Computed values

Formula & Symmetry & Method & Remark & Net magnetic moment per formula unit [μB] \\
\hline
Al2KRbSi2 & Pmma & r²SCAN & - & 0.00 \\
Sn5Ag2Te7 & P-1 & r²SCAN & - & 0.00 \\
Co3ZrSc2 & P4/mmm & PBEsol+SOC & doubtful; another spin order may be lower & 0.65 \\
Na4LiAuBi2 & P-6m2 & r²SCAN & - & 0.00 \\
Mn2LiO3 & P-1 & r²SCAN+U & - & 0.00 \\
CoLiAs & P4/nmm & r²SCAN & - & 0.00 \\
Ni6Fe5Ge & P4/mmm & r²SCAN & - & 17.91 \\
TbNiSi2 & Cmcm & r²SCAN & 4f moments left out & 0.00 \\